Simulation summary

Q: What does HISS give for MgAg2Cd (P4/mmm)?
A: The theoretical band gap is 0.00 eV.

In the lab, unstrained WS2 (P63/mmc) shows a band gap of 1.4 eV (indirect, bulk).
Q: What does MVS give for 2H-WS2 (P6_3/mmc, no. 194) ([11-20]–[1-100] shear strain: +3.6%)?
A: The theoretical band gap is 1.28 eV.